With r²SCAN, we obtain for Na3Pa3UN8 [R-3m] an electrons per atom (filled shells, Pa 6d) of 2.0, a band centre from the valence band top (filled shells, Pa 6d) of -2.43 eV, an electrons per atom (filled shells, Pa 5f) of 1.6, a band centre from the valence band top (filled shells, Pa 5f) of -1.14 eV, an electrons per atom (filled shells, U 6d) of 2.0 and a band centre from the valence band top (filled shells, U 6d) of -2.60 eV.